We ran PET-OMAD-S (machine-learned potential) on rhombohedral Pb3Ge4 [R-3m] and found that its cell volume V (hexagonal axes, Z = 6) is 1275 Å³.
We ran WC on tetragonal Fe3Co2Ni [P4/mmm] and found that its unit cell volume (6 atoms) is 66.67 Å³.
We ran r2SCAN on tetragonal Mn7Fe [P4/mmm] and found that its volume of the unit cell is 110.5 Å³, its number of atoms in the cell is 8 and its volume per atom is 13.81 Å³.
We ran HSE06 on rhombohedral Zn3Al2SeS5 [R3] and found that its cell volume (hexagonal axes, Z = 3) is 712.1 Å³ and its volume per atom is 21.58 Å³.
When tetragonal GaAl2N3 [I-4m2] is calculated with HSE06, the unit-cell volume is 128.6 Å³ and the number of atoms in the cell is 12.
We ran CHGNet 0.3.0 (machine-learned potential) on Hf3TiO8 [P-43m] and found that its cell volume V is 130.7 Å³ and its number of formula units Z is 1.
When Heusler Pd2HfIn is calculated with r2SCAN0, the unit cell volume (Z = 4) is 277.6 Å³.
We ran PBEsol on orthorhombic Hf2VCN2 [Imm2] (remark: not the ground state; doubtful) and found that its conventional cell volume (Z = 2) is 129.3 Å³ and its volume per atom is 10.78 Å³.
When tetragonal iron disilicide [I4/mcm] is calculated with PET-OMat-S (machine-learned potential) (remark: not the ground state), the conventional cell volume is 149.4 Å³ and the number of formula units Z is 4.
When Cu4Zn2Sn2SeS3Te4 [Cm] is calculated with PET-OMat-S (machine-learned potential), the cell volume V is 804.0 Å³ and the number of formula units Z is 2.
We ran MACE-MPA-0 (machine-learned potential) on Na2B2ZrO6 [R-3m] and found that its unit cell volume (hexagonal axes, 33 atoms) is 401.2 Å³ and its volume per atom is 12.16 Å³.
When tetragonal Ba2Cu5P7 [P-4m2] is calculated with r2SCAN, the cell volume is 265.6 Å³, the number of formula units Z is 1 and the volume per atom is 18.97 Å³.
We ran revPBE on hexagonal GdAgGe [P-62m] and found that its volume of the unit cell (9 atoms) is 197.9 Å³ and its volume per atom is 21.99 Å³.
We ran PBEsol on AgSn [I4/m] and found that its unit cell volume is 349.6 Å³ and its number of atoms in the cell is 16.
We ran r2SCAN on monoclinic Pd7B4 [C2/c] and found that its unit cell volume (Z = 4) is 540.3 Å³.
When orthorhombic CaSn2O5 [Cmcm] is calculated with r2SCAN, the unit cell volume (Z = 4) is 456.3 Å³.
When Li2CuRh3S6 [R-3] is calculated with rMS-RPBEl, the unit cell volume (hexagonal axes, Z = 3) is 561.4 Å³.
When tetragonal BiSi2TaO8 [I-4m2] is calculated with PBE, the unit cell volume is 283.9 Å³, the number of formula units Z is 2 and the volume per atom is 11.83 Å³.
When rhombohedral PtNiSi4 [R-3m] is calculated with OFR2, the unit-cell volume (hexagonal axes) is 262.3 Å³ and the number of atoms in the cell is 18.
We ran r2SCAN on monoclinic Nb3Cu2Al4 [C2/m] and found that its unit cell volume (18 atoms) is 276.0 Å³.
When monoclinic Hg5S3Se2 [Cm] is calculated with SevenNet-0 (machine-learned potential), the cell volume is 570.9 Å³ and the number of formula units Z is 2.
We ran r2SCAN on rhombohedral YHfAs2 [R-3m] and found that its unit cell volume (hexagonal axes) is 262.3 Å³ and its number of formula units Z is 3.
We ran PBEsol on cubic RhCo7 [Fm-3m] and found that its unit cell volume (Z = 4) is 350.3 Å³.
We ran r2SCAN on rhombohedral HfNb2C2 [R-3m] and found that its unit cell volume (hexagonal axes, Z = 3) is 201.9 Å³ and its volume per atom is 13.46 Å³.